First-principles data

When Si6Ge3CSn2 (space group #1) is calculated with PET-MAD-S 1.6 (machine-learned potential), the volume of the unit cell is 248.2 Å³, the number of formula units Z is 1 and the volume per atom is 20.69 Å³.

When Fe3Ir5 (space group #65) is calculated with DFT-r2SCAN, the volume of the unit cell is 217.3 Å³ and the number of atoms in the cell is 16.

We ran DFT-r2SCAN on TlGaF4 (space group #123) (remark: doubtful: two programs disagree under PBEsol) and found that its cell volume (Z = 1) is 92.10 Å³ and its volume per atom is 15.35 Å³.

When Cu2AlBSe4 (space group #82) is calculated with mBEEF, the unit-cell volume (16 atoms) is 307.1 Å³.

When ScGaSb2 (space group #25) is calculated with r2SCAN+rVV10, the volume of the conventional unit cell is 215.5 Å³ and the number of atoms in the cell is 8.

We ran DFT-r2SCAN on ScAsS (space group #129) and found that its cell volume (Z = 2) is 109.1 Å³ and its volume per atom is 18.19 Å³.

We ran DFT-PBEsol on NiPd3Au3In2 (space group #8) and found that its conventional cell volume (18 atoms) is 287.8 Å³.

When Ba2Sr3Pd (space group #71) is calculated with r2SCAN+SOC, the unit-cell volume (12 atoms) is 612.8 Å³.

We ran MS2 on Sr8SnPbO12 (space group #148) and found that its unit-cell volume (hexagonal axes) is 1044 Å³ and its number of formula units Z is 3.

We ran r2SCAN+rVV10 on Sc5Te4Se4 (space group C2/m) and found that its unit cell volume is 689.5 Å³ and its number of formula units Z is 2.

We ran SevenNet-l3i5 (machine-learned potential) on Al2GeS (space group I-42d) and found that its unit cell volume is 365.7 Å³ and its number of formula units Z is 4.

When SrMn(PO4)2 (space group #15) is calculated with r2SCAN+U, the unit-cell volume is 590.9 Å³ and the number of atoms in the cell is 48.

When CuPt-ordered InGaSb2 is calculated with DFT-PBEsol, the unit cell volume (hexagonal axes) is 379.3 Å³ and the number of formula units Z is 3.

When Ag4ZnCdO8 (space group #216) is calculated with DFT-PBEsol, the unit cell volume (56 atoms) is 721.0 Å³.

We ran DFT-r2SCAN on ReO2 (space group #15) and found that its unit cell volume (12 atoms) is 131.8 Å³.

When C12H8Br2AgN4 (space group #2) is calculated with r2SCAN+D3(BJ), the conventional cell volume is 332.3 Å³ and the number of atoms in the cell is 27.

We ran DFT-r2SCAN on IrCuGe2 (space group Pnnm) and found that its unit-cell volume (8 atoms) is 125.9 Å³.

When TaW4TiN6 (space group #187) is calculated with MACE-MPA-0 (machine-learned potential), the conventional cell volume (12 atoms) is 120.4 Å³ and the volume per atom is 10.03 Å³.

We ran DFT-PBEsol on Sn3ZnSe4 (space group #166) and found that its cell volume V (hexagonal axes, 24 atoms) is 581.6 Å³.

When C2Cl4N3P (space group #63) is calculated with DFT (LDA), the volume of the unit cell (Z = 4) is 709.6 Å³.

When TaInF6 (space group #225) is calculated with DFT-PBEsol, the conventional cell volume is 802.3 Å³ and the number of atoms in the cell is 32.

When ThMgCd4 (space group #191) is calculated with DFT-r2SCAN, the cell volume is 143.7 Å³ and the number of atoms in the cell is 6.

We ran DFT (LDA) on AlGa3CO4 (space group #9) and found that its unit cell volume (Z = 4) is 471.9 Å³.

We ran PET-OMat-S (machine-learned potential) on Ca2PtZn (space group #38) and found that its cell volume is 198.1 Å³ and its number of formula units Z is 2.

We ran PBEsol0 on Cd3Zn2Se4Te (space group #44) and found that its unit cell volume is 529.5 Å³, its number of formula units Z is 2 and its volume per atom is 26.48 Å³.

When Li4SiGeS6 (space group #8) is calculated with DFT (LDA), the unit cell volume is 445.9 Å³ and the number of atoms in the cell is 24.

When LiNbO3 (space group #160) is calculated with MN15, the volume of the conventional unit cell (hexagonal axes) is 180.4 Å³, the number of formula units Z is 3 and the volume per atom is 12.02 Å³.

We ran DFT-PBEsol on MgCd3S4 (space group #25) and found that its volume of the unit cell is 193.1 Å³ and its number of formula units Z is 1.

When RbCuS (space group #63) is calculated with DFT-PBE, the unit cell volume (Z = 4) is 422.8 Å³.

We ran r2SCAN+rVV10 on Tb3Se4 (space group #220) and found that its volume of the conventional unit cell (Z = 4) is 651.3 Å³ and its volume per atom is 23.26 Å³.

When MnPO3F (space group P63mc) is calculated with r2SCAN+rVV10, the unit cell volume is 144.5 Å³, the number of formula units Z is 2 and the volume per atom is 12.04 Å³.

When CsIO3 (space group #160) is calculated with DFT-PBE, the volume of the unit cell (hexagonal axes, Z = 3) is 332.4 Å³.